{"compound": "dilithium sulfide", "space_group": "No. 225", "method": "the Bethe-Salpeter equation for an X-ray absorption spectrum (on r2SCAN's bands)", "σ_abs at the first S K-edge XAS peak (BSE) [Mb]": 0.23}